Calculated properties

DFT-PBEsol run on Fr2NaAlCl6 (space group Fm-3m) finished: volume of the unit cell = 1092 Å³, number of formula units Z = 4